Calculated properties

cubic Rb3Bi in Fm-3m; HSE; theoretical bandgap 0.63 eV
hexagonal CsTaTe₃ in P6₃/mmc; HSE; theoretical bandgap 0.00 eV